DFT results

orthorhombic SrCuF₄ (Cmc2₁, #36) by r2SCAN => E_hull 42 meV atom⁻¹, cohesive energy 4.55 eV per atom, density ρ 4.61 g/cm^3
α-Al2O3 (R-3c), interstitial Ru by HSE06 (remark: further charges may be stable) => ZPL (h⁺ capture at q = +1) 5.42 eV, reorganization energy for hole capture by the q = +1 defect 1.71 eV, average phonon energy for hole capture in charge state +1 81 meV, lower limit on the Huang–Rhys factor for hole capture by a center of charge +1 21.1, classical barrier ΔE_b for non-radiative hole capture in the +1 charge state 2.01 eV, E_em (radiative h⁺ capture, initial charge +1) 3.71 eV
orthorhombic MgTi (Pmmn, #59) by r2SCAN => density of states at the Fermi level 0.49 per eV per atom
rhombohedral Ti₃O(101̄0) slab (R3̄c, #167) by r2SCAN => surface energy per unit area 2.23 J m-2
Pmc21 ScAlN2(110) [wurtzite (10-10)] on P-4m2 InGaP2(100) [zincblende (110)] by r2SCAN+rVV10 => ideal work of separation 1.26 J m-2, d_min (film–substrate) 1.75 Å, interfacial dipole energy -1.61 eV
monoclinic silver antimony selenide (C2/c, #15), 121Sb nuclear gamma resonance (NGR) spectrum by r2SCAN => δ(Sb) relative to InSb -5.20 mm/s, antimony nuclear quadrupole coupling e²Qq 6.74 mm/s, EFG V_zz (Sb) -15.4 ×10²¹ V/m², asymmetry parameter η of the Sb EFG tensor 0.67
Heusler alloy TiRu₂Ge by PET-OMAD-S (machine-learned potential) => cell volume per atom 13.5 Å³ per atom
trigonal MnSnWO₆ (P3̄1c, #163) by r2SCAN+U => average net Bader charge per Mn atom 1.63 e, average net Bader charge per Sn atom 2.59 e, average net Bader charge per W atom 3.21 e, average net Bader charge per O atom -1.24 e
tetragonal KTlMgF₄ (I4mm, #107) by r2SCAN shifted to the HSE06 gap => long-wavelength limit of the optical refractive index n_∞ 1.64, ion-clamped dielectric constant 2.70, real part of the complex refractive index at 589 nm 1.67, static electronic birefringence 0.029, optical birefringence at 589 nm 0.036, Abbe value 34
monoclinic Tl₃SBr (C2/m, #12) by r2SCAN+rVV10 => formation energy per atom -0.58 eV per atom
Hf3In4 (P4/mbm) by r2SCAN => formation energy per atom -0.12 eV per atom
cubic Be₃Mn₄Si₃O₁₂S (P4̄3n, #218) by r2SCAN+U and HSE06 => stiffness coefficient c11 171 GPa, stiffness coefficient c12 95.6 GPa, stiffness coefficient c44 54.9 GPa
AgZnCoF6 (Cc) by HSE06 => maximum absolute local magnetic moment on Co (atomic-sphere integration) 3.20 Bohr magnetons, maximum absolute local magnetic moment on F (atomic-sphere integration) 0.10 Bohr magnetons
orthorhombic MoCrCoIr (Pmmm, #47) by r2SCAN => shortest Co–Ir bond length 2.63 Å, shortest Mo–Cr bond length 2.63 Å
tetragonal La₂InAl₂ (P4/mbm, #127) by r2SCAN => average Bader volume of La 25.9 Å^3, average Bader volume of In 34.6 Å^3, average Bader volume of Al 25.1 Å^3
trigonal MoVS₃Te (P3m1, #156) by LDA => formation energy per atom -0.98 eV per atom
tetragonal BaMn₂Ge₂(103) slab (I4/mmm, #139), Mn-terminated, with Ge beneath by r2SCAN => on-site magnetic moment μ of the outermost Mn atoms 3.99 Bohr magnetons
CuAu-ordered GaAs₀.₅P₀.₅ (P4̄m2, #115), missing phosphorus atom by DD-RSH-CAM (remark: further charges may be stable) => (3+/+) transition level above the valence band 0.09 eV, (3+/+) transition level below the conduction band 1.81 eV, (+/-) transition level above the valence band 1.02 eV, (+/-) transition level below the conduction band 0.88 eV, (-/2-) double acceptor level above the valence band 1.84 eV, (-/2-) double acceptor level below the conduction band 0.06 eV
orthorhombic ordered CuTe₀.₇₅S₀.₂₅ (Pmn2₁, #31) by HSE06 => formation energy per atom -0.13 eV per atom
monoclinic V₃Te₄(001) slab (C2/m, #12), Te-terminated, with VTe beneath by r2SCAN => isotropic surface stress f (tensile positive) 0.9 N/m
GaTiO (P4/nmm) by r2SCAN => cell volume per atom 14.0 Å³ per atom
cubic lutetium oxyhydride (F4̄3m, #216), neutral missing lutetium atom by r2SCAN => change in total supercell magnetisation on introducing a vacancy 0.00 Bohr magnetons
trigonal CaRu₂O₆ (P3̄1m, #162) by r2SCAN => modulus of rigidity (G) 49 GPa, E 129 GPa
C22H16Cl2CuN8O8 (P-1) by r2SCAN+rVV10 => E_hull 538 meV atom⁻¹, cohesive energy 4.83 eV per atom, density ρ 1.88 g/cm^3
Y2MnSi2 (C2/m) by r2SCAN => stiffness coefficient c44 79.7 GPa, stiffness coefficient c55 65.1 GPa, stiffness coefficient c66 84.2 GPa, stiffness coefficient c15 -9.7 GPa, stiffness coefficient c25 -1.2 GPa, stiffness coefficient c35 0.9 GPa
orthorhombic Y₃Ni (Pnma, #62) by r2SCAN => magnetic moment 0.18 μB/atom
tetragonal ZrFe₄Al₈ (I4/mmm, #139) by r2SCAN => magnetic moment 0.49 μB/atom
PtSTe/MoₓW₁₋ₓS₂ (x = 0.25) heterobilayer by r2SCAN+rVV10 with HSE06 band edges => conduction-band edge of PtSTe above that of Mo₀.₂₅W₀.₇₅S₂ 0.106 eV
rhombohedral TiVO₃ (R3c, #161) by r2SCAN+U => average net Bader charge per Ti atom 2.28 e, average net Bader charge per V atom 1.67 e, average net Bader charge per O atom -1.32 e
triclinic CuSnF₆ (P1̄, #2), 119Sn nuclear gamma resonance (NGR) spectrum by r2SCAN => Sn isomer shift relative to CaSnO₃ or SnO₂ -0.28 mm/s, Sn Mössbauer ΔE_Q 0.83 mm/s, EFG V_zz (Sn) -9.97 ×10²¹ V/m², asymmetry parameter η of the Sn EFG tensor 0.08
CaCo2Si2 (I4/mmm) by anisotropic Eliashberg theory in r2SCAN => r2SCAN superconducting critical temperature from the anisotropic Eliashberg equations with any spin–orbit coupling (SOC) correction applied 0.0 K
elpasolite Rb₂NaYF₆ (Fm3̄m, #225) by r2SCAN (remark: has imaginary modes) => minimum phonon frequency (negative if imaginary) -42 cm-1, phonon cutoff frequency 500 cm-1